Simulation summary

When Li3MgRu4Zn4 (space group Cm) is calculated with DFT-r2SCAN, the average volume per atom is 13.5 Å³/atom.
When K<sub>2</sub>ZnSbH (space group No. 11) is calculated with r2SCAN+rVV10, the average K Bader charge is 0.77 e, the average Zn Bader charge is 0.23 e, the average Sb Bader charge is -1.20 e and the average H Bader charge is -0.57 e.
When Y2RuFeZn (space group Imm2) is calculated with TM, the mean density of states in a window of roughly ±0.2 eV centred on E<sub>F</sub> is 0.710 states/eV per atom, the spin polarization P close to the Fermi level is -7.35 % and the max. atomic spin moment m<sub>s</sub> is 2.165 Bohr magnetons.
We ran PBEsol+DMFT at 600 K with a fixed double counting on NiPd3Se (space group P21) (double counting: fixed, bands: pbesol, kelvin: 600) and found that its relative DMFT spectral weight of the magnetic ions at the poorer gap edge (taken as 0 for no gap or a gap set by a wide band) is 0.00 %.
When Ba<sub>2</sub>NbVO<sub>6</sub> (space group No. 139) is calculated with r2SCAN+U, the bulk modulus B<sub>0</sub> is 165 GPa.
When Fe2O(SO4)2·7H2O (space group P-1) is calculated with r2SCAN+U+rVV10, the C11 is 64.3 GPa, the C12 is 17.4 GPa, the C13 is 17.4 GPa, the C22 is 39.9 GPa, the C23 is 11.5 GPa and the C33 is 57.4 GPa.
We ran DFT-r2SCAN on Ni<sub>2</sub>PdAl<sub>3</sub> (space group No. 123) and found that its partial DOS of Ni 3d states at E<sub>F</sub> per eV and Ni atom is 0.44, its partial DOS of Pd 4d states at E<sub>F</sub> per eV and Pd atom is 0.21 and its partial DOS of Al 3p states at E<sub>F</sub> per eV and Al atom is 0.25.
When HfNb<sub>5</sub>Pd<sub>2</sub> (space group No. 71) ((100) biaxial strain, ε = +1%) is calculated with DFT-r2SCAN, the mean density of states in a window of roughly ±0.2 eV centred on E<sub>F</sub> is 1.028 states/eV per atom, the E(ε) − E(0) is 1.189 meV per atom and the mean in-plane stress (negative in compression) is 1.089 GPa.
When C<sub>13</sub>H<sub>10</sub>ClNO<sub>3</sub>S (space group No. 2) is calculated with r2SCAN+rVV10, the average Bader volume of C is 10.2 Å³, the average Bader volume of H is 5.6 Å³, the average Bader volume of O is 17.2 Å³, the average Bader volume of N is 13.6 Å³, the average Bader volume of S is 5.7 Å³ and the average Bader volume of Cl is 30.2 Å³.
We ran r2SCAN+rVV10 on Ta<sub>2</sub>RuTe<sub>4</sub> (space group No. 2) and found that its bulk modulus B<sub>0</sub> is 46 GPa.
We ran DFT-r2SCAN on Sr<sub>3</sub>La<sub>2</sub>Ge<sub>4</sub> (space group No. 14) and found that its per-atom electron population of the occupied Ge(4p) states is 3.4 and its Ge 4p-band center vs. VBM (occupied states) is -1.54 eV.
We ran DFT-r2SCAN on RhGeS (space group No. 4) and found that its C11 is 268 GPa, its C12 is 74.9 GPa, its C13 is 79.4 GPa, its C22 is 303 GPa, its C23 is 68.9 GPa and its C33 is 273 GPa.